According to r²SCAN, Tl3Mg2F7 [I4/mmm] has a volumetric mass density of 6.11 g/cc, a ΔE vs. competing phases of 135 meV atom⁻¹ and a cohesive energy per atom of 4.06 eV/atom.
According to PBE, orthorhombic PdIrF8 [Imm2] has a volumetric mass density of 5.19 g/cc, a ΔE vs. competing phases of 67 meV atom⁻¹ and a cohesive energy per atom of 3.35 eV/atom.
At the r²SCAN level, rhombohedral PbHgF6 [R-3] shows a volumetric mass density of 6.78 g/cc, a ΔE vs. competing phases of -11 meV atom⁻¹ and a cohesive energy per atom of 2.97 eV/atom.
At the r2SCAN+U level, orthorhombic FeAl2BO6 [Pmn21] shows a volumetric mass density of 4.09 g/cc and a ΔE vs. competing phases of 91 meV atom⁻¹.
According to r2SCAN+rVV10, tetragonal LaCuSi3 [I4mm] has a volumetric mass density of 5.41 g/cc, a ΔE vs. competing phases of 102 meV atom⁻¹, a cohesive energy per atom of 5.00 eV/atom and a Fermi-level density of states of 0.39 per eV per atom.
At the r²SCAN level, tetragonal Cd2SiTe4 [I-4] shows a volumetric mass density of 5.45 g/cc, a ΔE vs. competing phases of 10 meV atom⁻¹ and a cohesive energy per atom of 2.63 eV/atom.
At the PBE level, vacancy-ordered double perovskite cesium hexabromotellurate(IV) shows a volumetric mass density of 3.98 g/cc, a ΔE vs. competing phases of -92 meV atom⁻¹ and a cohesive energy per atom of 2.46 eV/atom.
At the r2SCAN+U level, orthorhombic iron(IV) fluoride [Cmcm] shows a volumetric mass density of 2.96 g/cc and a ΔE vs. competing phases of 80 meV atom⁻¹.
At the r²SCAN level, Hf2Nb3H [I-4m2] shows a volumetric mass density of 10.43 g/cc, a ΔE vs. competing phases of 51 meV atom⁻¹, a cohesive energy per atom of 5.82 eV/atom and a Fermi-level density of states of 0.97 per eV per atom.
At the r2SCAN+rVV10 level, orthorhombic nickel(II) tellurite [Pnma] shows a volumetric mass density of 6.81 g/cc and a cohesive energy per atom of 4.35 eV/atom.
At the r²SCAN level, CuCdPd2O4 [P42/mmc] shows a volumetric mass density of 8.18 g/cc, a ΔE vs. competing phases of 33 meV atom⁻¹, a cohesive energy per atom of 3.85 eV/atom and a Fermi-level density of states of 0.21 per eV per atom.
According to r²SCAN, orthorhombic CsCu2I3 [Cmcm] has a volumetric mass density of 4.84 g/cc, a ΔE vs. competing phases of 9 meV atom⁻¹ and a cohesive energy per atom of 2.78 eV/atom. Measurements on it find a density of 5.01 g/cm³ (single crystal).